First-principles data

Task: estimate the r2SCAN+rVV10 result for monoclinic MnTeS2 (P2/m).
Answer: mean Bader basin volume (Mn) 8.8 Å³, mean Bader basin volume (Te) 37.2 Å³ and mean Bader basin volume (S) 23.7 Å³

Q: What does DFT-r2SCAN give for tetragonal Al3Co (P42/mnm)?
A: The mean Bader basin volume (Co) is 31.9 Å³ and the mean Bader basin volume (Al) is 9.3 Å³.

Q: What does r2SCAN+rVV10 give for rhombohedral In2Mg3Se6 (R3)?
A: The mean Bader basin volume (Mg) is 6.8 Å³, the mean Bader basin volume (In) is 20.9 Å³ and the mean Bader basin volume (Se) is 40.4 Å³.

Task: estimate the r2SCAN+rVV10 result for β-indium monoselenide (P63/mmc).
Answer: mean Bader basin volume (In) 24.5 Å³ and mean Bader basin volume (Se) 34.6 Å³

Task: estimate the DFT-r2SCAN result for La2Ag (I4/mcm).
Answer: mean Bader basin volume (La) 31.9 Å³ and mean Bader basin volume (Ag) 28.3 Å³

Q: What does DFT-r2SCAN give for orthorhombic Ag2KF3 (Cmc21)?
A: The mean Bader basin volume (K) is 17.7 Å³, the mean Bader basin volume (Ag) is 18.7 Å³ and the mean Bader basin volume (F) is 13.2 Å³.

Task: estimate the DFT-r2SCAN result for tetragonal Sm4Na5Si4O16F (I-4).
Answer: mean Bader basin volume (Na) 8.8 Å³, mean Bader basin volume (Sm) 14.6 Å³, mean Bader basin volume (Si) 2.8 Å³, mean Bader basin volume (O) 15.8 Å³ and mean Bader basin volume (F) 12.2 Å³

Q: What does r2SCAN+rVV10 give for monoclinic TaSrNaS4 (P21/m)?
A: The mean Bader basin volume (Na) is 9.8 Å³, the mean Bader basin volume (Sr) is 19.2 Å³, the mean Bader basin volume (Ta) is 14.1 Å³ and the mean Bader basin volume (S) is 33.5 Å³.

Q: What does DFT-r2SCAN give for monoclinic SnAgY2 (P21/m)?
A: The mean Bader basin volume (Y) is 18.4 Å³, the mean Bader basin volume (Ag) is 30.5 Å³ and the mean Bader basin volume (Sn) is 37.9 Å³.

Q: What does r2SCAN+rVV10 give for C11H10ClNO2S (P-1)?
A: The mean Bader basin volume (C) is 9.8 Å³, the mean Bader basin volume (H) is 6.2 Å³, the mean Bader basin volume (O) is 16.3 Å³, the mean Bader basin volume (N) is 21.3 Å³, the mean Bader basin volume (S) is 23.1 Å³ and the mean Bader basin volume (Cl) is 28.9 Å³.

Task: estimate the DFT-r2SCAN result for MnIrS3 (R-3).
Answer: mean Bader basin volume (Mn) 10.8 Å³, mean Bader basin volume (Ir) 15.5 Å³ and mean Bader basin volume (S) 20.3 Å³

Task: estimate the r2SCAN+rVV10 result for SbS24I3 (R3m).
Answer: mean Bader basin volume (Sb) 26.6 Å³, mean Bader basin volume (S) 25.3 Å³ and mean Bader basin volume (I) 45.1 Å³

Task: estimate the DFT-r2SCAN result for tetragonal Al4Pt3Ca2Si (P-4m2).
Answer: mean Bader basin volume (Ca) 13.5 Å³, mean Bader basin volume (Pt) 34.7 Å³, mean Bader basin volume (Al) 7.7 Å³ and mean Bader basin volume (Si) 24.4 Å³

Task: estimate the DFT-r2SCAN result for orthorhombic Au4Ca3Ge4 (Immm).
Answer: mean Bader basin volume (Ca) 14.3 Å³, mean Bader basin volume (Au) 26.8 Å³ and mean Bader basin volume (Ge) 22.1 Å³

Q: What does r2SCAN+rVV10 give for orthorhombic AuSr4N2 (Cmcm)?
A: The mean Bader basin volume (Sr) is 20.7 Å³, the mean Bader basin volume (Au) is 41.3 Å³ and the mean Bader basin volume (N) is 23.2 Å³.

Task: estimate the r2SCAN+rVV10 result for monoclinic RuCaNa2Cl8 (P2/m).
Answer: mean Bader basin volume (Na) 9.2 Å³, mean Bader basin volume (Ca) 13.6 Å³, mean Bader basin volume (Ru) 12.6 Å³ and mean Bader basin volume (Cl) 31.6 Å³

Q: What does r2SCAN+U+rVV10 give for Cu3(TeO3)2Cl2 (C2/m)?
A: The mean Bader basin volume (Cu) is 10.8 Å³, the mean Bader basin volume (Te) is 20.6 Å³, the mean Bader basin volume (Cl) is 30.7 Å³ and the mean Bader basin volume (O) is 13.4 Å³.

Task: estimate the DFT-r2SCAN result for monoclinic ordered Hg0.2Cd0.8O (C2/m).
Answer: mean Bader basin volume (Hg) 17.2 Å³, mean Bader basin volume (Cd) 13.9 Å³ and mean Bader basin volume (O) 12.0 Å³

Q: What does r2SCAN+rVV10 give for orthorhombic C10H11Cl4GaN2 (Cmc21)?
A: The mean Bader basin volume (N) is 14.8 Å³, the mean Bader basin volume (H) is 5.8 Å³, the mean Bader basin volume (Ga) is 10.7 Å³, the mean Bader basin volume (C) is 10.7 Å³ and the mean Bader basin volume (Cl) is 34.5 Å³.

Task: estimate the DFT-r2SCAN result for monoclinic Ga3V4Ta2C3 (C2/c).
Answer: mean Bader basin volume (Ta) 13.6 Å³, mean Bader basin volume (V) 9.4 Å³, mean Bader basin volume (Ga) 17.7 Å³ and mean Bader basin volume (C) 10.7 Å³

Q: What does DFT-r2SCAN give for hexagonal Ga3NiCo2Hf3 (P-62m)?
A: The mean Bader basin volume (Hf) is 13.6 Å³, the mean Bader basin volume (Co) is 16.5 Å³, the mean Bader basin volume (Ni) is 14.5 Å³ and the mean Bader basin volume (Ga) is 15.7 Å³.

Q: What does DFT-r2SCAN give for Ni4CuAl2 (P21/m)?
A: The mean Bader basin volume (Ni) is 13.8 Å³, the mean Bader basin volume (Cu) is 12.8 Å³ and the mean Bader basin volume (Al) is 5.6 Å³.

Task: estimate the DFT-r2SCAN result for orthorhombic Cu4Y3Si4 (Immm).
Answer: mean Bader basin volume (Y) 14.7 Å³, mean Bader basin volume (Cu) 14.6 Å³ and mean Bader basin volume (Si) 20.4 Å³

Task: estimate the DFT-r2SCAN result for orthorhombic Tl5La3 (Cmcm).
Answer: mean Bader basin volume (La) 25.6 Å³ and mean Bader basin volume (Tl) 32.9 Å³

Q: What does DFT-r2SCAN give for trigonal VTiCAs (P-3m1)?
A: The mean Bader basin volume (Ti) is 8.9 Å³, the mean Bader basin volume (V) is 8.7 Å³, the mean Bader basin volume (C) is 12.5 Å³ and the mean Bader basin volume (As) is 19.8 Å³.

Q: What does DFT-r2SCAN give for monoclinic IrNi (C2/m)?
A: The mean Bader basin volume (Ni) is 9.8 Å³ and the mean Bader basin volume (Ir) is 15.3 Å³.

Task: estimate the r2SCAN+rVV10 result for tetragonal AlMnAg2Te4 (I-4).
Answer: mean Bader basin volume (Ag) 24.7 Å³, mean Bader basin volume (Mn) 16.7 Å³, mean Bader basin volume (Al) 8.6 Å³ and mean Bader basin volume (Te) 42.0 Å³

Q: What does DFT-r2SCAN give for orthorhombic AgPtSr3 (Cmmm)?
A: The mean Bader basin volume (Sr) is 25.1 Å³, the mean Bader basin volume (Pt) is 48.0 Å³ and the mean Bader basin volume (Ag) is 54.6 Å³.

Task: estimate the DFT-r2SCAN result for TiNi (P-3).
Answer: mean Bader basin volume (Ti) 10.2 Å³ and mean Bader basin volume (Ni) 16.4 Å³

Task: estimate the DFT-r2SCAN result for Hf2MnSi2 (C2/m).
Answer: mean Bader basin volume (Hf) 14.9 Å³, mean Bader basin volume (Mn) 13.1 Å³ and mean Bader basin volume (Si) 18.9 Å³

Task: estimate the DFT-r2SCAN result for Ba2Sr3CaMg2Si4O16 (Pm).
Answer: mean Bader basin volume (Ba) 22.6 Å³, mean Bader basin volume (Sr) 15.7 Å³, mean Bader basin volume (Ca) 12.5 Å³, mean Bader basin volume (Mg) 4.5 Å³, mean Bader basin volume (Si) 2.8 Å³ and mean Bader basin volume (O) 14.8 Å³

Task: estimate the r2SCAN+rVV10 result for monoclinic Tb5C2Br9 (P21/c).
Answer: mean Bader basin volume (Tb) 16.6 Å³, mean Bader basin volume (C) 14.9 Å³ and mean Bader basin volume (Br) 37.4 Å³